1. Sr₂PbTiO₆ (P2₁/c): DFT (r2SCAN) electron DOS mass 0.57 mₑ, valence-band DOS effective mass 8.76 mₑ, minimum interband spacing to the next-higher band over near-edge electron states 0.00 eV, electron effective mass in the lightest direction 0.46 mₑ, electron effective mass in the heaviest direction 0.53 mₑ, magnitude of the exchange splitting of the conduction band edge 0.00 eV
2. B2 ScAl: the RPA on the volume (on r2SCAN's orbitals) RPA equilibrium volume 19.10 Å3/atom
3. PdTe₂Br₆ (P1̄): r2SCAN+D3(BJ) average volume per atom 33.3 Å3/atom
4. NaHgAuSe₂ (Pccm): r2SCAN+rVV10 formation energy relative to the convex hull 44 meV atom⁻¹, atomisation energy per atom 2.70 eV atom⁻¹, density ρ 7.55 g/cm^3, spin-orbit-corrected formation energy per atom -0.478 eV atom⁻¹
5. LiNiCoF₆ (P4₂nm): r2SCAN+U bulk/shear modulus ratio 2.14, longitudinal sound velocity 5.97 km/s, transverse elastic wave velocity vt 3.20 km/s, Debye sound velocity vD 3.58 km/s, Debye temperature TD 484 K, minimum phonon thermal conductivity 1.4 W m-1 K-1
6. CsAg₃Cd₄F₁₂ (Im3̄): DFT (r2SCAN) n-type DOS effective mass 0.45 mₑ, effective conduction band density of states (300 K) 7.5e+18 per cm³, E_CB2 − E_CB1 3.78 eV, valence-band hole effective mass 35 mₑ, DOS effective mass m*_DOS (holes) 26 mₑ, effective density of states in the valence band at room temperature 3.3e+21 per cm³
7. K2TlIn9Ga6O24 (C2/m): DFT (r2SCAN) E_form -1.88 eV atom⁻¹
8. Y₂Ga₂Se (R3̄m), biaxially strained by -1.5% in the (0001) plane: DFT (PBEsol) density of electronic states g(E) within roughly 0.2 eV on either side of the Fermi level 0.236 states/eV per atom, E(ε) − E(0) 5.644 meV atom⁻¹, mean in-plane stress σ∥ (positive = tensile) -2.753 GPa
9. Fe₅Ni₆Pd (Cmmm): DFT (r2SCAN) logarithmic volume derivative of the magnetic moment 0.61, B 189 GPa
10. La2CuSiSe (P63/mmc), spin-orbit: if heavy: DFT (r2SCAN) electrical resistivity of a square nanowire 8 nm wide at room temperature (r2SCAN, with any SOC correction) 63.2 μΩ·cm
11. HoCoGa (Pnma): DFT (r2SCAN) g(EF) 0.61 per eV per atom
12. Mg₂Hg (Pnma), gap: HSE06, wavelength: 365, period: 100, width: 30, height: 150: PBEsol, with independent particles refractive index n of the film at 365 nm 0.60, k (film, λ = 365 nm) 3.38